Compound	Space group	System	Functional	Remark	Result	measured
tetragonal Ca₄Rh₂Au₂CN	I4/mmm, no. 139	-	PBEsol+DMFT	-	electronic heat capacity coefficient γ 6.16 mJ/(mol K²)	-
cubic sodium thallide (NaTl)	Fd3̄m, no. 227	-	DFT (r2SCAN)	-	energy above hull 0.0 meV/atom; cohesive energy 1.75 eV/atom; states at Fermi level 0.26 per eV per atom; unenhanced Sommerfeld coefficient 1.24 mJ/(mol K²); density 7.19 g/cm³; formation energy with spin-orbit coupling -0.212 eV/atom	formation enthalpy -33.08 kJ/mol (298 K)
MnOF	Pm	-	r²SCAN+U	-	energy above hull 39 meV/atom; states at Fermi level 0.06 per eV per atom; unenhanced Sommerfeld coefficient 0.42 mJ/(mol K²); density 4.47 g/cm³	-
tetragonal InTaNi₂	P4/mmm, no. 123	-	PBEsol+DMFT	-	electronic heat capacity coefficient γ 6.560 mJ/(mol K²)	-
rhombohedral LaNiO₃	-	(112̄0) surface plane, 10.8 Å thick layer	PBEsol+DMFT	-	electronic heat capacity coefficient γ 11.800 mJ/(mol K²)	-
tetragonal NiAlCrO₄	P4₁22, no. 91	-	r²SCAN+U	-	vibrational entropy (50 K) 2.1 J/(mol K); vibrational entropy (100 K) 14.0 J/(mol K); vibrational entropy (200 K) 54.6 J/(mol K); vibrational entropy (298 K) 96.6 J/(mol K); vibrational entropy (600 K) 196.0 J/(mol K); vibrational entropy (1000 K) 280.0 J/(mol K)	-
TiCoPt2	I4/mmm	-	DFT (r2SCAN)	-	energy above hull 0.0 meV/atom; cohesive energy 5.95 eV/atom; states at Fermi level 0.44 per eV per atom; unenhanced Sommerfeld coefficient 4.12 mJ/(mol K²); density 14.57 g/cm³; formation energy with spin-orbit coupling -0.751 eV/atom	-
orthorhombic BaAgGe₂	Cmcm, no. 63	-	DFT (r2SCAN)	-	energy above hull 54 meV/atom; cohesive energy 3.59 eV/atom; states at Fermi level 0.27 per eV per atom; unenhanced Sommerfeld coefficient 2.56 mJ/(mol K²); density 6.12 g/cm³	-
rhombohedral indium triphosphide (InP3)	R3̄m, no. 166	-	DFT (r2SCAN)	-	cohesive energy 3.28 eV/atom; states at Fermi level 0.10 per eV per atom; unenhanced Sommerfeld coefficient 1.00 mJ/(mol K²); density 4.23 g/cm³	-
monoclinic K₂AgCuCl₆	C2/m, no. 12	-	r²SCAN+U+rVV10	-	energy above hull 21 meV/atom; states at Fermi level 0.13 per eV per atom; unenhanced Sommerfeld coefficient 3.1 mJ/(mol K²); density 3.21 g/cm³	-
tetragonal V₃HfCN₃	I4mm, no. 107	-	PBEsol+DMFT	-	electronic heat capacity coefficient γ 27.280 mJ/(mol K²)	-
TiAg2	P6/mmm	-	DFT (PBEsol)	-	lowest optical phonon at the zone centre (negative if imaginary) 20.03 cm⁻¹; mean linear thermal expansion coefficient at 300 K 11.56 10⁻⁶/K; thermal expansion coefficient across the c axis at 300 K 12.63 10⁻⁶/K; thermal expansion coefficient along the c axis at 300 K 9.427 10⁻⁶/K; mean Grüneisen parameter at 300 K 1.833; heat capacity at constant pressure at 300 K 74.58 J/(mol K)	-
rhombohedral GaAlTe₃	R3c, no. 161	-	DFT (PBEsol)	-	lowest optical phonon at the zone centre (negative if imaginary) 53.12 cm⁻¹; mean linear thermal expansion coefficient at 300 K 13.15 10⁻⁶/K; mean Grüneisen parameter at 300 K 1.469; heat capacity at constant pressure at 300 K 122.05 J/(mol K); entropy at 298.15 K 205.90 J/(mol K)	-
BiMg2O4	Fd-3m	-	HSE06, harmonic	-	vibrational entropy at 298 K by HSE06 137.2 J/(mol K); ratio of the lowest phonon gap's upper edge to its lower (1 if there is no gap) by HSE06 1.04; highest phonon at Γ without the LO shift by HSE06 636 cm⁻¹; most imaginary phonon (negative, or 0 if there is none) by HSE06 0 cm⁻¹; lowest optical phonon at Γ (negative if imaginary) by HSE06 96 cm⁻¹; mean phonon frequency by HSE06 330.6 cm⁻¹	-
La4Ir	Cmce	-	DFT (r2SCAN)	-	energy above hull 55 meV/atom; cohesive energy 4.94 eV/atom; states at Fermi level 0.99 per eV per atom; unenhanced Sommerfeld coefficient 11.65 mJ/(mol K²); density 6.89 g/cm³; formation energy with spin-orbit coupling -0.359 eV/atom	-
Cu₉Ga₄	-	-	DFT (r2SCAN)	-	volume change on forming from the elements -9.95 %; heat of formation -147 kJ/mol; energy above competing phases -103 kJ/mol	-
orthorhombic TiVMn	Amm2, no. 38	-	DFT (r2SCAN)	-	energy above hull 59 meV/atom; cohesive energy 4.29 eV/atom; states at Fermi level 0.71 per eV per atom; unenhanced Sommerfeld coefficient 5.01 mJ/(mol K²); density 5.99 g/cm³	-
K4IrO4	C2/m	-	DFT (r2SCAN)	-	isochoric heat capacity (50 K) 59.4 J/(mol K); isochoric heat capacity (100 K) 121.5 J/(mol K); isochoric heat capacity (200 K) 172.8 J/(mol K); isochoric heat capacity (298 K) 194.4 J/(mol K); isochoric heat capacity (600 K) 215.1 J/(mol K); isochoric heat capacity (1000 K) 221.4 J/(mol K)	-
rhombohedral RbZn₂(BO₃)Br₂	R32, no. 155	-	DFT (r2SCAN)	-	vibrational entropy (50 K) 54.9 J/(mol K); vibrational entropy (100 K) 119.7 J/(mol K); vibrational entropy (200 K) 214.2 J/(mol K); vibrational entropy (298 K) 279.9 J/(mol K); vibrational entropy (600 K) 413.1 J/(mol K); vibrational entropy (1000 K) 521.1 J/(mol K)	-
cubic cerium monophosphide (CeP)	Fm3̄m, no. 225	-	r²SCAN+rVV10	-	energy above hull 0.0 meV/atom; cohesive energy 5.68 eV/atom; states at Fermi level 1.22 per eV per atom; unenhanced Sommerfeld coefficient 5.76 mJ/(mol K²); density 5.55 g/cm³	density 5.506 g/cm³ (X-ray)
monoclinic vanadyl molybdate (VMoO5)	Cm, no. 8	-	PBEsol+DMFT	-	electronic heat capacity coefficient γ 5.369 mJ/(mol K²)	-
hexagonal Ca₃MnN₃	P6₃/m, no. 176	-	r²SCAN, harmonic, at constant volume	-	harmonic heat capacity at 298 K by r2SCAN 141.4 J/(mol K)	-
rhombohedral Th₃Pt₄	R3̄, no. 148	-	DFT (r2SCAN)	-	energy above hull 9 meV/atom; cohesive energy 7.10 eV/atom; states at Fermi level 0.61 per eV per atom; unenhanced Sommerfeld coefficient 10.08 mJ/(mol K²); density 15.41 g/cm³; formation energy with spin-orbit coupling -1.289 eV/atom	-
a-Si₀.₃₉Hf₀.₃₇Al₀.₂₄Ox	-	-	r²SCAN+rVV10	a learned potential made the glass	vibrational entropy at 300 K 2.01 k_B per atom; zero-point energy 87.1 meV/atom	-
tetragonal Sc₃Mg₁₂Ag	P4/mmm, no. 123	-	DFT (r2SCAN)	-	energy above hull 18 meV/atom; cohesive energy 2.26 eV/atom; states at Fermi level 0.55 per eV per atom; unenhanced Sommerfeld coefficient 20.6 mJ/(mol K²); density 2.50 g/cm³	-
Pd9Ag2Sb	P4/mmm	-	DFT (r2SCAN)	-	energy above hull 29 meV/atom; cohesive energy 3.92 eV/atom; states at Fermi level 0.68 per eV per atom; unenhanced Sommerfeld coefficient 19.3 mJ/(mol K²); density 11.42 g/cm³; formation energy with spin-orbit coupling -0.154 eV/atom	-
Ti4Ta2Si3C3	C2/c	-	DFT (r2SCAN)	-	energy above hull 42 meV/atom; cohesive energy 6.75 eV/atom; states at Fermi level 0.35 per eV per atom; unenhanced Sommerfeld coefficient 10.0 mJ/(mol K²); density 7.14 g/cm³; formation energy with spin-orbit coupling -0.794 eV/atom	-
hexagonal NbCrP	P6̄2m, no. 189	(101̄0) surface plane, 5.5 Å thick layer	PBEsol+DMFT	-	electronic heat capacity coefficient γ 13.851 mJ/(mol K²)	-
tetragonal Ta₃PdPt₂	P4/mmm, no. 123	-	PBEsol+DMFT	-	electronic heat capacity coefficient γ 9.192 mJ/(mol K²)	-
monoclinic Ca₈Sn₂Bi	C2/m, no. 12	-	DFT (r2SCAN)	-	energy above hull 98 meV/atom; cohesive energy 2.89 eV/atom; states at Fermi level 0.33 per eV per atom; unenhanced Sommerfeld coefficient 8.5 mJ/(mol K²); density 3.32 g/cm³; formation energy with spin-orbit coupling -0.568 eV/atom	-
hexagonal Sc₃NiIn	P6₃/mmc, no. 194	-	DFT (r2SCAN)	-	energy above hull 89 meV/atom; cohesive energy 4.21 eV/atom; states at Fermi level 0.50 per eV per atom; unenhanced Sommerfeld coefficient 5.85 mJ/(mol K²); density 4.82 g/cm³	-
trigonal MgLaCuP₂	P3m1, no. 156	-	DFT (r2SCAN)	-	entropy at 298.15 K 153.95 J/(mol K)	-